Computed values

Task: estimate the DFT-r2SCAN result for Mo5Re24 [I-43m].
Answer: calculated band gap including spin-orbit coupling 0.00 eV

Q: What does DFT-r2SCAN give for Mn2Rh3Si [Cmmm]?
A: The stiffness coefficient c<sub>11</sub> is 337 GPa, the stiffness coefficient c<sub>12</sub> is 130 GPa, the stiffness coefficient c<sub>13</sub> is 139 GPa, the stiffness coefficient c<sub>22</sub> is 347 GPa, the stiffness coefficient c<sub>23</sub> is 140 GPa and the stiffness coefficient c<sub>33</sub> is 294 GPa.

Task: estimate the DFT-r2SCAN result for CaY<sub>2</sub>Se<sub>4</sub> [P2/m].
Answer: modulus of rigidity (G) 31 GPa and E-modulus 75 GPa

Task: estimate the HSEsol result for ScPSe<sub>4</sub> [C2/m].
Answer: net magnetic moment μ 0.00 μB per atom